According to GGA-PBEsol, InGaB2As3Sb (space group Cm) has a Vickers hardness predicted by an empirical model of 7.109 GPa, a polycrystalline P-wave velocity of 5.005 km s⁻¹, a transverse elastic wave velocity in the polycrystal of 2.861 km s⁻¹ and an elastic Debye temperature θD of 349.0 K.